Simulation summary

crystal	space group	system	method	enthalpy of formation [eV atom⁻¹]
Al₇ScAs	P4/nmm, tetragonal	-	r2SCAN	-0.25
SnZnCu₂Se₂S₂	Fmm2, orthorhombic	1 + 1 superlattice	PET-OMAD-S (machine-learned potential)	-0.42
Pd₅Sc₂Si₃	Cmc2₁, orthorhombic	-	r2SCAN	-0.85
Co₃Sc₂Si	P6₃/mmc, hexagonal	-	PBEsol	-0.67
Al₄Sc₅Y	P4/mmm, tetragonal	-	r2SCAN	-0.36
In₂RaBr₆	R3, rhombohedral	-	PET-MAD-S 1.6+D3(BJ) (machine-learned potential)	-1.52
Y3ScO6	R-3	-	HSE06	-3.73
AlGa₂N₃	C222, orthorhombic	-	HSE06	-0.91
SnPdMg	P-62m, hexagonal	-	r2SCAN	-0.52
PdCo₆Rh	P-6m2, hexagonal	-	PET-OMat-S (machine-learned potential)	0.02
NbAg2Au	I4/mmm	-	HSE06	0.32
ScYCS	P6₃mc, hexagonal	-	PBEsol	-1.35
benitoite (TiBaSi₃O₉)	-	-	PBEsol	-3.02
Li₃Ni	P4/mmm, tetragonal	-	WC	0.09
SnPbBaF₆	P4/nmm, tetragonal	-	r2SCAN+U	-3.09
PaAlBa₂S₆	Fm-3m, cubic	-	r2SCAN+rVV10	-1.99